Simulation summary

The (110) surface plane of monoclinic copper diselenite (No. 15) (terminated by O over Se and 2 O) was studied in r2SCAN+rVV10, where its surface energy γ equals 0.35 J/m2.

A phosphorus vacancy in monoclinic Al4(P2S6)3 (No. 5) (4c site (0.19, 0.19, 0.17)) was studied in r2SCAN+rVV10 with HSE06 band edges (remark: further charges may be stable), where its number of unpaired electrons in the +1 charge state equals 0.00, its number of unpaired electrons in the 0 charge state equals 1 and its number of unpaired electrons in the -1 charge state equals 0.00.